When dichromium triselenide (Cr<sub>2</sub>Se<sub>3</sub>) (P-31c) is calculated with PBEsol+DMFT, the largest long-lived d-shell local moment in the paramagnetic state is 3.272 Bohr magnetons and the largest instantaneous d-electron local moment is 3.501 Bohr magnetons. When the calcium iron nitride Ca<sub>3</sub>FeN<sub>3</sub> (Cmcm) is calculated with r2SCAN meta-GGA, the effective mass of holes in the a direction is 0.66 m_e and the hole effective mass along the c axis is 4.1 m_e. We ran r2SCAN meta-GGA on IrPt<sub>2</sub>Zn<sub>4</sub> intermetallic (Cmmm) and found that its energy width ΔE of the hyperbolic window is 0.00 eV and its interband ε<sub>2</sub> averaged over 800–2500 nm is 40. When the H<sub>i</sub>-V<sub>Sn</sub> complex in romarchite (stannous oxide) is calculated with r2SCAN meta-GGA, the pairing energy for (V<sub>Sn</sub>-H<sub>i</sub>)<sup>1-</sup> from V<sub>Sn</sub><sup>2-</sup> + H<sub>i</sub><sup>1+</sup> (energy released on pairing) is 1.72 eV. We ran r2SCAN+rVV10 on Si2Se (Cmcm) and found that its pressure shift rate of the highest-frequency vibrational mode is 5.1 cm-1/GPa, its mode Grüneisen parameter γ of the highest optical phonon is 0.32, its min. Grüneisen γ (modes ≥ 50 cm-1) is -1.5 and its bulk modulus B is 33 GPa. When the (010) surface plane of La<sub>4</sub>BaSi<sub>3</sub>O<sub>13</sub> (P2<sub>1</sub>/m) is calculated with r2SCAN meta-GGA, the surface ionization potential (IP) is 5.1 eV. When TiPTe (Immm) is calculated with r2SCAN meta-GGA, the mean atomic volume is 19 A^3/atom. We ran phonons alone in PBEsol, at 300 K on Na5Ca2LaN2 (R-3m) and found that its electron mean free path λ (300 K) is 21.6 nm. We ran r2SCAN+rVV10 on zirconium(III) chloride (ZrCl<sub>3</sub>) (C2/m) and found that its convex hull distance ΔE<sub>hull</sub> is 4 meV atom⁻¹, its E<sub>coh</sub> per atom is 4.59 eV/atom and its calculated density is 3.23 g/cc. In experiments on ZrCl3 (phase not stated), the density is 3.05 g/cm³. We ran DFT (PBEsol) on the cobalt molybdenum nitride Co<sub>3</sub>MoN<sub>4</sub> (P-43m) and found that its mean atomic volume is 10 A^3/atom. We ran r2SCAN+rVV10+SOC on PbSb2S4 (R-3m) and found that its E<sub>form</sub> is -0.4 eV/atom. We ran DFT (PBEsol) on the cadmium zinc telluride CdZnTe<sub>2</sub> (P3m1) and found that its E<sub>form</sub> is -0.4 eV/atom. When TaZr<sub>3</sub>O<sub>3</sub>NS<sub>4</sub> (C2/m) is calculated with r2SCAN meta-GGA, the E<sub>form</sub> is -2.3 eV/atom. When the lanthanum rhodium gold arsenide La<sub>2</sub>Rh<sub>3</sub>AuAs<sub>4</sub> (P-4m2) is calculated with r2SCAN meta-GGA, the E<sub>form</sub> is -1.0 eV/atom. We ran r2SCAN meta-GGA on YAm4N5 (I4/m) and found that its Y 4d orbital occupancy per atom is 1.4, its Y 4d-band center vs. E<sub>F</sub> (occupied states) is -2.58 eV, its Am 6d orbital occupancy per atom is 1.5, its Am 6d-band center vs. E<sub>F</sub> (occupied states) is -2.71 eV, its Am 5f orbital occupancy per atom is 6.3 and its Am 5f-band center vs. E<sub>F</sub> (occupied states) is -0.75 eV. We ran DD-r2SCANH on Ca<sub>2</sub>Li<sub>2</sub>Si<sub>5</sub>O<sub>13</sub> (P-1) and found that its excess of the smallest direct bandgap over the fundamental bandgap at the DD-r2SCANH level is 0.01 eV. We ran r2SCAN meta-GGA on the erbium beryllium chromium sulfide Er<sub>3</sub>BeCrS<sub>7</sub> (P6<sub>3</sub>) (300 K) and found that its lattice thermal conductivity (κ<sub>l</sub>) along [100] is 1.2 W/mK, its lattice thermal conductivity κ<sub>l</sub> in the b direction is 1.2 W/mK and its LTC along the c-axis is 2.7 W/mK. We ran HSE06 hybrid DFT on ZnMo8O10 (I41) and found that its theoretical band gap is 0.7 eV. When Al0.25Ga0.75As0.8125P0.1875/In0.3125Al0.25Ga0.4375As on GaAs(001) is calculated with HSE06+SOC, the conduction band offset (In<sub>0.3125</sub>Al<sub>0.25</sub>Ga<sub>0.4375</sub>As relative to Al<sub>0.25</sub>Ga<sub>0.75</sub>As<sub>0.8125</sub>P<sub>0.1875</sub>) is -0.299 eV, the valence band offset (Al<sub>0.25</sub>Ga<sub>0.75</sub>As<sub>0.8125</sub>P<sub>0.1875</sub> relative to In<sub>0.3125</sub>Al<sub>0.25</sub>Ga<sub>0.4375</sub>As) is -0.187 eV, the theoretical E<sub>g</sub>(Al<sub>0.25</sub>Ga<sub>0.75</sub>As<sub>0.8125</sub>P<sub>0.1875</sub>) is 1.767 eV and the theoretical E<sub>g</sub>(In<sub>0.3125</sub>Al<sub>0.25</sub>Ga<sub>0.4375</sub>As) is 1.281 eV. We ran r2SCAN meta-GGA on Ca<sub>4</sub>N<sub>2</sub>HCl (R-3m) and found that its mean atomic volume is 17 A^3/atom. We ran r2SCAN+rVV10 on C<sub>10</sub>H<sub>17</sub>N<sub>3</sub>O<sub>6</sub> (P-1) and found that its effective mass of holes in the a direction is 1.7 m_e. We ran r2SCAN meta-GGA on the strontium iridium zinc silicide Sr<sub>2</sub>Ir<sub>3</sub>ZnSi<sub>4</sub> (P-4m2) and found that its 4d-projected local density of states at the Fermi level per eV per strontium atom is 0.51, its 5d-projected local density of states at the Fermi level per eV per iridium atom is 0.67, its 3d-projected local density of states at the Fermi level per eV per zinc atom is 0.023 and its 3p-projected local density of states at the Fermi level per eV per silicon atom is 0.48. We ran HSE06 hybrid DFT on C<sub>14</sub>H<sub>15</sub>ClN<sub>2</sub> (P2<sub>1</sub>) and found that its theoretical band gap is 4.3 eV. When the calcium magnesium nitride Ca<sub>3</sub>MgN<sub>2</sub> (C2/m) is calculated with r2SCAN+rVV10, the reflectance trough wavelength is 740 nm and the reflectance at the dip minimum is 13 %.